Simulation summary

crystal  space group  system  method  remark  result
tetragonal SmCuGa₃  I4mm  -  r²SCAN  -  Im ε$_{inter}$ at ħω = 0.5 eV 26; Im ε$_{inter}$ at ħω = 0.75 eV 46; Im ε$_{inter}$ at ħω = 1 eV 36; Im ε$_{inter}$ at ħω = 1.25 eV 39; Im ε$_{inter}$ at ħω = 1.5 eV 29; Im ε$_{inter}$ at ħω = 2 eV 33
ZnNi$_2$Nb  Fm-3m  -  r²SCAN  -  σ$_{abs}$/V for a small spherical nanoparticle in water at λ = 400–700 nm 9.8 μm²/μm³; σ$_{abs}$/V for a small spherical nanoparticle in water at λ = 700–1350 nm 5.8 μm²/μm³
W$_4$Nb  C2/m  -  GGA-PBEsol  -  Debye temperature from elastic constants 374.7 K
tetragonal AgCu₂AsTe₄  I-42m  -  r2SCAN+rVV10  may be too low, without LO-TO splitting  maximum phonon wavenumber 206 cm⁻¹
Tl2O  R-3m  electrons  HSE06 + spin-orbit coupling  -  maximum power factor divided by relaxation time at 300 K 14 ×10¹⁰ W/(m K² s); maximum power factor divided by relaxation time at 600 K 39 ×10¹⁰ W/(m K² s); maximum power factor divided by relaxation time at 900 K 70 ×10¹⁰ W/(m K² s)
YCs$_2$F$_5$  P4/mmm  -  r²SCAN  -  closest Y–F contact distance 2.14 angstrom; closest Cs–F contact distance 3.26 angstrom
ZrHfO$_4$  P2$_1$  yttrium dopant on a zirconium site  HSE  -  (1-/1+) level relative to the valence band maximum 0.78 eV; (1-/1+) level's depth below the conduction band minimum 4.96 eV
CdZn4Se5  I-4m2  -  r2SCAN + spin-orbit coupling  -  σ/τ at zero doping and T = 900 K 0.00050 ×10¹⁸ per Ω m s
Al$_2$FeMn  Pmmm  -  r²SCAN  -  heat of formation -0.3 eV atom⁻¹
WSi2 on N-terminated diamond(111)  -  -  r2SCAN with HSE06 band edges  this method failed its lab check  E$_c$ − E$_F$ at the interface 1.04 eV; E$_F$ − E$_v$ at the interface 4.26 eV
SbSe$_2$  C2/m  nitrogen dopant on a selenium site, site 4i at 0.35 0 0.4, in the growth that favours it most  r2SCAN+rVV10 with HSE06 band edges  further charges may be stable  formation energy with the Fermi level at midgap 2.90 eV
Sn$_4$F$_4$I$_3$Br  Cm  -  r2SCAN+rVV10  without LO-TO splitting  top zone-centre optical mode 345 cm⁻¹
Sr2CaPd3Bi4  P-4m2  -  r2SCAN+rVV10  -  EFG V$_{zz}$ (Sr) 2.91 ×10²¹ V/m²; (V$_{xx}$ − V$_{yy}$)/V$_{zz}$ at the Sr site 0.22; Sr quadrupolar coupling constant C$_Q$ (absolute value) 21.4 MHz; maximum strontium nuclear quadrupole resonance (NQR) frequency 3.56 MHz; EFG V$_{zz}$ (Ca) -0.22 ×10²¹ V/m²; (V$_{xx}$ − V$_{yy}$)/V$_{zz}$ at the Ca site 0.00
Rh$_3$Sc$_2$Y  P4/mmm  -  r²SCAN  -  phonon-limited in-plane resistivity ρ$_{ab}$ at 300 K 4.926 uOhm cm; phonon-limited electrical resistivity ρ$_c$ at 300 K 5.643 uOhm cm; electron-phonon coupling strength λ 0.093; average distance an electron travels between collisions at 300 K 32.03 nm
BeLiN  P2$_1$/c  lithium vacancy, in the growth that favours it most  r2SCAN with HSE06 band edges  further charges may be stable  formation energy with the Fermi level at midgap 1.44 eV
PuLaRbBr$_6$  P-31c  -  r2SCAN+rVV10 shifted to the HSE06 gap  -  theoretical absorption threshold measured from the band-gap energy 0.01 eV; photon energy hν at the 10 per micron onset of direct absorption 1.65 eV; direct absorption coefficient at 589 nm 15 per μm; η$_{max}$ of an ideal 0.5 μm thick solar cell (direct transitions only) 28.2 %
TeAsCl  P6$_3$mc  +2.4% uniaxial strain along [1-100]  r2SCAN+D3(BJ)  without LO-TO splitting  top zone-centre optical mode 258 cm⁻¹
PtRb$_3$H$_5$  P4/mbm  -  r2SCAN shifted to the HSE06 gap  -  photon energy hν at the 1 per micron onset of direct absorption 4.27 eV; theoretical absorption threshold measured from the band-gap energy 0.59 eV; photon energy hν at the 10 per micron onset of direct absorption 4.46 eV; direct absorption coefficient at 589 nm 0.00 per μm; η$_{max}$ of an ideal 0.5 μm thick solar cell (direct transitions only) 0.0 %
Mg$_2$Li$_3$Si$_5$  P4/mmm  -  a learned potential, on a structure that the potential relaxed and DFT didn't  -  equilibrium volume V$_0$ from ML force field relaxation only (no DFT relaxation) 15.12 Å³/atom; energy of formation ΔE$_f$ from a machine-learned interatomic potential at the geometry optimized with that potential rather than DFT -0.004 eV atom⁻¹; ML-potential decomposition energy (negative if stable, structure relaxed by the potential and not by DFT) 180 meV/atom
Sc(0001) on CoSi2(111) (fluorite structure)  -  -  r2SCAN+rVV10  -  equilibrium interface separation d$_{eq}$ 1.70 angstrom
amorphous Ge50Se38Te12  -  -  r2SCAN with HSE06's shift  a learned potential made the glass; this method failed a lab check: Tauc gap, between like materials  theoretical E$_{Tauc}$ 0.630 eV
NbW6Mo  Cmmm  -  r²SCAN  -  heat of formation 0.0 eV atom⁻¹
AlFeLa$_2$O$_6$  R-3  -  r²SCAN  -  maximum magnetic moment on an individual atom 3.91 μB; net magnetization 0.00 T; energetic preference for ferromagnetism over the lowest-lying alternative ordering -17 meV per magnetic atom
MgAs$_2$O$_6$  C2/c  -  HSE  -  theoretical smallest valence-to-conduction band separation at the same k-point 5.19 eV; theoretical band gap in the presence of spin-orbit coupling 5.19 eV; ρ 3.85 g/cm3; decomposition energy ΔE$_d$ (compound minus competing phases) 14 meV/atom
Hf3SnCN  P-3m1  -  r²SCAN  -  ⟨V$_{Bader}$⟩(Hf) 13.1 Å³; ⟨V$_{Bader}$⟩(Sn) 26.3 Å³; ⟨V$_{Bader}$⟩(C) 13.6 Å³; ⟨V$_{Bader}$⟩(N) 12.4 Å³
Sr$_2$BN$_2$Br  R-3m  -  r²SCAN  -  Froehlich coupling parameter of the electron polaron 2.09; e⁻ polaron binding energy 76 meV; m*$_{pol}$ (electron) 0.59 mₑ; Fröhlich α (holes) 7.95; mean polar LO phonon energy 35 meV
PdIrSi  F-43m  -  SOGGA  -  lowest zone-center optical phonon frequency (negative if imaginary) 214.0 cm⁻¹
FeRu$_2$Nb  Fm-3m  -  r²SCAN  -  length of lattice vector a 6.153 angstrom
ScY$_{12}$La$_3$  P4/mmm  -  r²SCAN  -  elastic constant C$_{11}$ 55.3 GPa; elastic constant C$_{12}$ 30.6 GPa; elastic constant C$_{13}$ 25.6 GPa; elastic constant C$_{33}$ 59.2 GPa; elastic constant C$_{44}$ 35.9 GPa; elastic constant C$_{66}$ 38.1 GPa
amorphous Al$_{40}$O$_{60}$  -  gold dopant on an aluminum site, mean over sites  HSE  this method failed its lab check; a learned potential made the glass; only 3 of 6 sites gave a value  effective electron–electron correlation energy U (charge state 0) 1.70 eV
W$_6$V$_5$Ti  Immm  -  r²SCAN  -  CIELAB lightness L* 79; CIELAB a* 0.00; CIELAB yellow-blue coordinate b* 2; CIELAB chroma 2
MnF$_3$  C2/c  -  r2SCAN+U  -  gravimetric heat capacity at constant volume (298 K) 0.738 J g⁻¹ K⁻¹